At the r2SCAN+rVV10 level, ZnNiCaSr (space group R3m, No. 160) shows a field gradient Vzz (Sr) of -2.09 ×10²¹ V/m², a field gradient's asymmetry (Sr) of 0.00, a quadrupole coupling size (Sr) of 15.4 MHz, a highest NQR line (Sr) of 2.57 MHz, a field gradient Vzz (Ca) of -0.01 ×10²¹ V/m² and a field gradient Vzz (Ni) of 2.19 ×10²¹ V/m². At the DD-PBE0 level, Ga2InScN4 (space group P3m1, No. 156) shows a calculated smallest direct gap of 2.301 eV. At the DFT (r2SCAN) level, GaInAg2O4 (space group P312, No. 149) (remark: doubtful) shows a hole mass (harmonic mean over directions) of 1.217 m_e. At the DFT (r2SCAN) level, InAu2Mg4 (space group R-3m, No. 166) shows a shear modulus of 21.5 GPa, a Young's modulus of 57.9 GPa, a Poisson ratio of 0.35, a density of 7.11 g/cm³, a hydrostatic bulk modulus of 62.7 GPa and a universal anisotropy index of 2.4. At the r2SCAN+U shifted to the HSE06 gap level, VSnCdF6 (space group P-31c, No. 163) shows a refractive index at 589 nm (across c) of 1.76 and a refractive index at 589 nm (along c) of 1.73. According to DFT (r2SCAN), Ti3N3F (space group P4/mmm, No. 123) has a formation energy of -2.21 eV per atom. At the r2SCAN+rVV10 level, La2ScAs2 (space group P4/mbm) shows a quadrupole coupling size (Sc) of 4.05 MHz, a highest NQR line (Sc) of 0.868 MHz, a field gradient Vzz (As) of 3.41 ×10²¹ V/m², a field gradient's asymmetry (As) of 0.01, a quadrupole coupling size (As) of 25.6 MHz and a highest NQR line (As) of 12.8 MHz. According to DFT (r2SCAN), GaTiN2 (space group Amm2) (no spin) has a formation energy of -1.14 eV per atom.